DFT results

## (112̄)-oriented α-calcium pentafluoroaluminate surface, top layer F, then F and F, from the bulk band edges
r²SCAN results
CBM depth below vacuum: 1.17 eV

## MgCuAs (magnesium copper arsenide), (112̄0) slab, ~8 Å thick, indexed on the ordered crystal's axes
GGA-PBEsol results
CBM depth below vacuum: 4.22 eV